Crystal	Space group	System	Theory	Electron deformation potential [eV]
ScInSe2	R-3m	temperature: 600, bands: hse06, carriers: electrons, doping: 19	strained cells' levels (r²SCAN, without spin-orbit coupling)	1.6